DFT results

With r²SCAN, we obtain for C replacing O (C_O) in a-In–O (40 at.% In and 60 at.% O) (arithmetic mean over sites) (remark: the same calculation in HSE06 failed its lab check; a learned potential made the glass; only 3 of 6 sites gave a value) a (0/−1) defect level above the top of the valence band of 2.31 eV and a (0/−2) defect level above the top of the valence band of 2.10 eV.
Calculations on Li replacing Sr (Li_Sr) in monoclinic Sr2SmSbO6 [P2_1/c] with HSE06 (remark: further charges may be stable; 4f levels left out) yield a (+1/−1) defect level above the top of the valence band of 0.70 eV and a (+1/−1) defect level below the bottom of the conduction band of 4.93 eV.
With r²SCAN with HSE06 band edges, we obtain for an interstitial Li atom (Li_i) in 4H-Ge a (+1/0) defect level above the top of the valence band of 0.56 eV and a (+1/0) defect level below the bottom of the conduction band of 0.01 eV. When Ge (Fd-3m) is measured, the defect level below the conduction band is 0.0093 eV (for Li, donor, interstitial) and the defect level below the conduction band is 0.0093 eV (for Li, donor, interstitial, dilute limit).
With r²SCAN+rVV10 with HSE06 band edges, we obtain for an Al vacancy (V_Al) in orthorhombic strontium yttrium aluminum telluride Sr2YAlTe5 [Cmc2_1] a (−2/−3) defect level above the top of the valence band of 1.22 eV and a (−2/−3) defect level below the bottom of the conduction band of 0.54 eV.
With HSE06, we obtain for the Fe–Zn complex (Fe_Ga–Zn_Ga) in β-Ga2O3 a (+2/+1) defect level above the top of the valence band of 0.32 eV, a (+2/+1) defect level below the bottom of the conduction band of 3.86 eV, a (+1/0) defect level above the top of the valence band of 0.65 eV, a (+1/0) defect level below the bottom of the conduction band of 3.53 eV, a (0/−1) defect level above the top of the valence band of 1.30 eV and a (0/−1) defect level below the bottom of the conduction band of 2.89 eV.
With HSE06, we obtain for Ga on Ge's site in Ge(SO3)2 [P21/c] a (+2/+1) defect level above the top of the valence band of 0.47 eV, a (+2/+1) defect level below the bottom of the conduction band of 4.59 eV, a (+1/0) defect level above the top of the valence band of 1.33 eV, a (+1/0) defect level below the bottom of the conduction band of 3.74 eV, a (0/−1) defect level above the top of the valence band of 1.35 eV and a (0/−1) defect level below the bottom of the conduction band of 3.72 eV.
With DD-RSH-CAM, we obtain for an interstitial Ru atom (Ru_i) in 4H-SiC [P6_3mc] a (+2/+1) defect level above the top of the valence band of 2.24 eV, a (+2/+1) defect level below the bottom of the conduction band of 1.12 eV, a (−1/−2) defect level above the top of the valence band of 2.66 eV and a (−1/−2) defect level below the bottom of the conduction band of 0.69 eV.
Calculations on a S-on-Sb antisite defect (S_Sb) in monoclinic Sb2S3 [C2/m] (4i position, fractional coordinates 0.01, 0, 0.29) with r²SCAN+rVV10 with HSE06 band edges (remark: further charges may be stable) yield a (+1/−1) defect level above the top of the valence band of 0.65 eV and a (+1/−1) defect level below the bottom of the conduction band of 1.11 eV.
Calculations on the N–Sn complex (N_O–Sn_Hf) in monoclinic HfO2 with PBE0 yield a (+4/+2) defect level above the top of the valence band of 1.53 eV, a (+2/+1) defect level above the top of the valence band of 2.08 eV and a (+1/−1) defect level above the top of the valence band of 2.10 eV.
With DD-RSH-CAM, we obtain for a Se vacancy (V_Se) in orthorhombic rubidium silver selenide RbAgSe4 [P2_12_12_1] (position 4a, x/a = 0.13, y/b = 0.68, z/c = 0.62) (remark: further charges may be stable) a (+1/0) defect level above the top of the valence band of 0.06 eV, a (+1/0) defect level below the bottom of the conduction band of 2.23 eV, a (0/−2) defect level above the top of the valence band of 2.07 eV and a (0/−2) defect level below the bottom of the conduction band of 0.23 eV.
With HSE06, we obtain for N replacing S (N_S) in monoclinic sodium copper sulfide Na2Cu4S3 [C2/m] (4i position, fractional coordinates 0.35, 0, 0.46) a (0/−1) defect level above the top of the valence band of 0.03 eV and a (0/−1) defect level below the bottom of the conduction band of 0.74 eV.
Calculations on a vanadium-on-Mg antisite defect in columbite-type MgV2O6 with HSE06 yield a (−1/−2) defect level above the top of the valence band of 3.34 eV and a (−1/−2) defect level below the bottom of the conduction band of 0.22 eV.